Computed values

## LaFe₄B [#191]
r2SCAN results
DOS at the Fermi level: 0.59 per eV per atom

## Cu₄AlSi [#63]
r2SCAN results
DOS at the Fermi level: 0.27 per eV per atom

## SrAg₃Au [#107]
r2SCAN results
DOS at the Fermi level: 0.41 per eV per atom

## Y2Sc2CBi2 [I4/mmm]
r2SCAN results
DOS at the Fermi level: 0.52 per eV per atom